Computed values

Task: estimate the r2SCAN+rVV10 result for Mo2C(101) on a NaYS2(0001) substrate.
Answer: shortest interfacial contact distance 2.31 Å and interfacial dipole energy 3.11 eV

Q: What does r2SCAN+rVV10 give for LaPd3(110) on a cubic C(110) substrate?
A: The shortest interfacial contact distance is 2.09 Å.

Q: What does r2SCAN+rVV10 give for cubic GeTe(100) on a TiS2(0001) substrate?
A: The shortest interfacial contact distance is 2.50 Å.

Task: estimate the r2SCAN+rVV10 result for Cr2AlC(0001) on a Si2CN4(100) substrate.
Answer: shortest interfacial contact distance 1.99 Å and interfacial dipole energy -0.0771 eV

Task: estimate the r2SCAN+rVV10 result for Cmcm TiSi2(021) on F-43m SiGe(110).
Answer: shortest interfacial contact distance 2.30 Å and interfacial dipole energy 0.25 eV

Q: What does r2SCAN+rVV10 give for P63/mmc Ti2AlN(0001) on R-3m Ca2Pt3O8(0001)?
A: The shortest interfacial contact distance is 2.00 Å.

Task: estimate the r2SCAN+rVV10 result for IrO2(101) on a BeO(10-10) substrate.
Answer: shortest interfacial contact distance 1.59 Å and interfacial dipole energy -0.03 eV

Task: estimate the r2SCAN+rVV10 result for Fe3Al2Si4(010) on an As2S3(010) substrate.
Answer: shortest interfacial contact distance 2.18 Å and interfacial dipole energy -0.20 eV

Task: estimate the r2SCAN+rVV10 result for VNi3(001) on a PtS(101) substrate.
Answer: shortest interfacial contact distance 2.11 Å and interfacial dipole energy -0.561 eV

Task: estimate the r2SCAN+rVV10 result for P-3m1 Ti2O(10-10) on P42/mmc PtS(110).
Answer: shortest interfacial contact distance 2.47 Å and interfacial dipole energy -1.16 eV

Q: What does r2SCAN+rVV10 give for Si(111) on an YOF(01-12) substrate, coincidence cell 2?
A: The shortest interfacial contact distance is 1.69 Å.

Q: What does r2SCAN+rVV10 give for MgAu(111) on a Bi2Te3(0001) substrate?
A: The shortest interfacial contact distance is 2.96 Å and the interfacial dipole energy is 0.0770 eV.

Q: What does r2SCAN+rVV10 give for Nb4O5(100) on a CuInSe2(110) substrate?
A: The shortest interfacial contact distance is 2.21 Å and the interfacial dipole energy is -0.446 eV.

Q: What does r2SCAN+rVV10 give for AcH2(110) on a KZnF3(110) substrate?
A: The shortest interfacial contact distance is 2.44 Å and the interfacial dipole energy is -1.56 eV.

Q: What does r2SCAN+rVV10 give for PtCoO2(11-20) on a MgSb2O6(100) substrate?
A: The shortest interfacial contact distance is 1.78 Å and the interfacial dipole energy is -2.30 eV.

Task: estimate the r2SCAN+rVV10 result for P63/mmc VP(10-10) on I-4 Cu2ZnGeTe4(001).
Answer: shortest interfacial contact distance 2.22 Å and interfacial dipole energy -0.30 eV

Q: What does r2SCAN+rVV10 give for I4/mmm TiGa3(101) on Fm-3m PbTe(100)?
A: The shortest interfacial contact distance is 2.63 Å.

Task: estimate the r2SCAN+rVV10 result for Ca(100) on an InNbO4(110) substrate.
Answer: shortest interfacial contact distance 2.16 Å and interfacial dipole energy -0.750 eV

Task: estimate the r2SCAN+rVV10 result for CuAl2(101) on a ZnCl2(100) substrate, coincidence cell 2.
Answer: shortest interfacial contact distance 2.29 Å and interfacial dipole energy -0.834 eV

Task: estimate the r2SCAN+rVV10 result for Pt6Si5(001) on a cubic CdS(110) substrate.
Answer: shortest interfacial contact distance 2.15 Å and interfacial dipole energy 0.151 eV

Task: estimate the r2SCAN+rVV10 result for MoP2(111) on a RbLaSe2(0001) substrate.
Answer: shortest interfacial contact distance 3.35 Å and interfacial dipole energy 2.46 eV

Q: What does r2SCAN+rVV10 give for R32 Ni3Se2(10-11) on P42/mnm FeGa3(001)?
A: The shortest interfacial contact distance is 2.30 Å and the interfacial dipole energy is 0.59 eV.

Q: What does r2SCAN+rVV10 give for Pt2Si(100) on a Ge(100) substrate, coincidence cell 3?
A: The shortest interfacial contact distance is 2.45 Å and the interfacial dipole energy is 0.520 eV.

Task: estimate the r2SCAN+rVV10 result for TbTe(100) on a SnS2(0001) substrate.
Answer: shortest interfacial contact distance 2.67 Å and interfacial dipole energy -2.12 eV